Simulation summary

| Compound | Space group | System | Theory | Result |
|---|---|---|---|---|
| CsNaLiTaS4 | No. 82 | 2 GPa | PBEsol | lowest optical phonon at the zone centre (negative if imaginary) 50.11 cm⁻¹; mean electronic relative permittivity 4.500; long-wavelength refractive index (mean over directions) 2.121; birefringence (extraordinary less ordinary index) 0.047 |
| Cu2MgSnSe4 | I-4 | electrons | HSE06 + SOC | highest power factor over relaxation time (300 K) 3.7 ×10¹⁰ W/(m K² s); highest power factor over relaxation time (600 K) 12 ×10¹⁰ W/(m K² s); highest power factor over relaxation time (900 K) 22 ×10¹⁰ W/(m K² s) |
| AgCuMgSnTe4 | I-4 | -1% uniaxial strain along [001] | B3PW91 | calculated smallest direct gap 1.138 eV |
| In2SnSe4 | No. 12 | (100) surface, terminated by a half layer of Sn, with Se beneath | r2SCAN+rVV10 | surface energy 0.2 J/m² |
| La5GaTe8 | I-4 | - | r2SCAN+rVV10 shifted to the HSE06 gap | calculated onset above band gap 0.47 eV; onset of direct absorption at 10 per μm 2.11 eV; direct absorption at 589 nm 9.7 per μm; efficiency of an ideal solar cell 0.5 μm thick by direct absorption 18.2 % |
| TiPtTe4 | No. 164 | - | PBEsol+DMFT | largest lasting moment of a d shell in the paramagnet 0.210 μB; largest instantaneous moment of a d shell 1.551 μB; mass enhancement of the quasiparticles 1.183 |
| Ge2TeSe | R3m | at 600 K | r2SCAN+rVV10 | lattice thermal conductivity (a) 1.9 W/(m K); lattice thermal conductivity (b) 1.9 W/(m K); lattice thermal conductivity (c) 0.36 W/(m K) |
| BaScGaTe4 | No. 111 | - | HSE06 | calculated band gap 2.5 eV |
| PtBi4 | No. 15 | - | r2SCAN+rVV10 | width of hyperbolic range 0.00 eV; mean interband ε2 from 800 to 2500 nm 42 |
| Tl4AgZn3F12 | No. 229 | - | r2SCAN | energy of formation -2.1 eV per atom |
| LiAuTe | No. 216 | (100) surface | r2SCAN+rVV10 | surface energy 0.5 J/m² |
| Y4Co3Al16 | No. 123 | - | r2SCAN | states at the Fermi level 0.21 per eV per atom |
| TlAgZrTeSeS | No. 11 | - | r2SCAN+rVV10 | nearest neighbours (Zr–S) 2.59 Å; nearest neighbours (Ag–Se) 2.61 Å; nearest neighbours (Ag–Te) 2.83 Å; nearest neighbours (Tl–S) 3.24 Å |
| Nb5Pt4Au | P4/mmm | - | r2SCAN | nearest neighbours (Au–Au) 2.81 Å; nearest neighbours (Nb–Nb) 2.81 Å; nearest neighbours (Pt–Pt) 2.81 Å |
| Tl2ZrS3 | No. 11 | - | r2SCAN+rVV10 | rms displacement along one axis at 0 K (Tl) 0.045 Å; rms displacement along one axis at 0 K (Zr) 0.041 Å; rms displacement along one axis at 0 K (S) 0.054 Å |
| CoBr3 | C2/m | - | r2SCAN+U+rVV10 | magnetisation 0.23 T; spin polarisation at Fermi level 98 % |